| Crystal | Symmetry | System | Theory | ML-potential diffusion barrier for interstitial Cu [eV] | E_m (Cu_i, 3D, MLIP) [eV] |
|---|---|---|---|---|---|
| Ba2Pa2O7 | Fd-3m | ion: Cu, by: interstitial | the learned potential PET-MAD (on structures that it relaxed and DFT didn't) | 2.17 | 2.17 |